Crystal, Symmetry, Functional, ρλ along the worst axis [×10⁻¹⁶ Ω m²], Spin polarization of the current [%]
MnNi12Sb3, "P4/mmm, #123", r2SCAN, 28.4, 51
omega-Fe, -, r2SCAN, 8.47, 50